- Nb2TiMoC4 [I-4m2]: PET-MAD-S 1.6 (machine-learned potential) unit-cell volume (16 atoms) 172.2 Å³
- WAg [Cmme, no. 67]: DFT (PBE) unit-cell volume 135.8 Å³, number of formula units Z 4, volume per atom 16.97 Å³
- In2GaAlO6 [P-6m2, no. 187]: SevenNet-l3i5 (machine-learned potential) unit-cell volume 116.3 Å³, number of formula units Z 1
- tetragonal copper nitroprusside (CuFe(NO)(CN)5): r2SCAN meta-GGA unit-cell volume (28 atoms) 548.0 Å³